Calculated properties

MgMoTi2 (P4/mmm, tetragonal) by N12 → softest optical mode frequency at q = 0 (negative if unstable) 116.0 cm⁻¹
AgCa2LiP2 (P-6m2, hexagonal) by r2SCAN meta-GGA → softest optical mode frequency at q = 0 (negative if unstable) 49.62 cm⁻¹
MgS2SeSn2 (I4/mmm, tetragonal) by DFT (PBEsol) → softest optical mode frequency at q = 0 (negative if unstable) 30.61 cm⁻¹, lowest photon energy hν with α ≥ 10 μm⁻¹ 1.290 eV, reflectivity at 589 nm 48.96 %, refractive index at a wavelength of 589 nm 4.766, extinction coefficient k at 589 nm 2.026, refractive index at a wavelength of 193 nm 1.502
F8InPd2 (C2/m, monoclinic), +1% strain applied along the [010] axis by r2SCAN meta-GGA → softest optical mode frequency at q = 0 (negative if unstable) 69.08 cm⁻¹
Mo6Ta4TiZr (C2/m, monoclinic), at 5 gigapascals by r2SCAN meta-GGA → softest optical mode frequency at q = 0 (negative if unstable) 109.2 cm⁻¹
AlF6Sb (R-3, rhombohedral) by PET-MAD-S 1.6+D3(BJ) (machine-learned potential) → softest optical mode frequency at q = 0 (negative if unstable) 131.1 cm⁻¹
Ni2In-type CoGeMn by DFT (PBEsol) → softest optical mode frequency at q = 0 (negative if unstable) 98.76 cm⁻¹
CoMnSnTi (F-43m, cubic), (001) in-plane biaxial strain of +1.5% by DFT (PBEsol) → softest optical mode frequency at q = 0 (negative if unstable) 210.1 cm⁻¹